As2HgRb4 [R-3m]
functional: r2SCAN
unit cell volume (hexagonal axes, 21 atoms): 897.3 Å³

AlBi2Ga3Sb2 [Fmm2]
functional: MS0
unit cell volume: 976.9 Å³
number of formula units Z: 4

Mg2NiSc2 [I4/mmm]
functional: LDA
unit cell volume: 189.4 Å³
number of atoms in the cell: 10

CuPt9Rh2 [P4/mmm]
functional: r2SCAN
unit cell volume: 177.1 Å³
number of atoms in the cell: 12

Si2CGe [P3m1]
functional: r²SCAN+D3(BJ)
unit cell volume: 60.02 Å³
number of atoms in the cell: 4
volume per atom: 15.00 Å³

Na2PdSe2 [Cmc21]
functional: MACE-MPA-0 (machine-learned potential)
unit cell volume: 467.4 Å³
number of atoms in the cell: 20

Mg2Se4TeZn3 [Imm2]
functional: LDA
unit cell volume: 485.2 Å³
number of atoms in the cell: 20

Ir2NbV5 [P-4m2]
functional: HSE06
unit cell volume: 111.2 Å³
number of atoms in the cell: 8
volume per atom: 13.90 Å³

NaLi3B4C4 [P-6m2]
functional: HSE06
unit cell volume (12 atoms): 98.35 Å³

As2CuIn3Se2 [P-4m2]
functional: PBE+D3(BJ)
unit cell volume (Z = 1): 212.0 Å³

B2Ir2La [Fddd]
functional: TM
unit cell volume: 604.0 Å³
number of formula units Z: 8

Ni3RhSi4 [Pm]
functional: r2SCAN
unit cell volume: 99.60 Å³
number of formula units Z: 1
volume per atom: 12.45 Å³